{"formula": "La₂Ga₂AlAs₅", "sg": "#119", "xc": "DFT-r2SCAN", "cell volume V (20 atoms) [Å³]": 575.2}
{"formula": "Ir₂AlInO₈", "sg": "#2", "xc": "mBEEF", "volume of the unit cell [Å³]": 129.1, "number of formula units Z": 1, "volume per atom [Å³]": 10.76}
{"formula": "HoAu₄Zn₂", "sg": "#139", "xc": "vdW-DF3-opt2", "cell volume [Å³]": 251.3, "number of atoms in the cell": 14}
{"formula": "GaTe", "sg": "R3m", "xc": "PBE+D3(BJ)", "cell volume V (hexagonal axes) [Å³]": 357.8, "number of formula units Z": 6}